Within PBEsol, Y2Sn intermetallic [P4/nmm, #129] is found to have a unit-cell volume (Z = 2) of 167.5 Å³.
LuSc7O4 (lutetium scandium oxide) [R3m, #160] was studied in r2SCAN, where its unit-cell volume (hexagonal axes, Z = 3) equals 569.9 Å³ and its volume per atom equals 15.83 Å³.
Within r2SCAN, In12(PClF5)(PF6)11 [Cm, #8] is found to have a unit-cell volume (192 atoms) of 2924 Å³.
ErSbTe [P4/nmm, #129] was studied in PBE, where its unit-cell volume (6 atoms) equals 167.2 Å³.
SiC [P-6m2, #187] was studied in r2SCAN, where its unit-cell volume (2 atoms) equals 17.98 Å³.
Ru4IrNi [P3m1] was studied in PET-OMat-S (machine-learned potential), where its unit-cell volume equals 81.06 Å³ and its number of atoms in the cell equals 6.
Within r2SCAN, Ba2Mo2O4(OH)F7 [P1] is found to have a unit-cell volume of 235.3 Å³ and a number of atoms in the cell of 17.
Within r2SCAN+D3(BJ), NaBC [P63/mmc] is found to have a unit-cell volume (Z = 2) of 56.11 Å³.
Within rigid-ion Morse (force field), BaCaTi2O6 [P4/mmm] is found to have a unit-cell volume of 121.1 Å³, a number of formula units Z of 1 and a volume per atom of 12.11 Å³.
Zr3TaC2 (zirconium tantalum carbide) [Pm, #6] was studied in PBEsol, where its unit-cell volume (6 atoms) equals 94.95 Å³.
GeSi2 [P3m1, #156] was studied in PET-OMAD-S (machine-learned potential), where its unit-cell volume equals 249.5 Å³, its number of atoms in the cell equals 12 and its volume per atom equals 20.79 Å³.
Within PBEsol, Mg2GaPN4 [Pmn21, #31] is found to have a unit-cell volume (Z = 2) of 176.2 Å³.
InCu2Bi intermetallic [Pmmn, #59] was studied in WC, where its unit-cell volume (8 atoms) equals 159.0 Å³.
Within PET-OMat-S (machine-learned potential), TaNbP2 [Pmc21] is found to have a unit-cell volume of 128.5 Å³ and a number of formula units Z of 2.
Within r2SCAN, MoWCoAl6 [P2] is found to have a unit-cell volume of 130.0 Å³ and a number of formula units Z of 1.
Ta2Ru3RhB4 (tantalum ruthenium rhodium boride) [P1, #1] was studied in PBE, where its unit-cell volume (10 atoms) equals 113.9 Å³.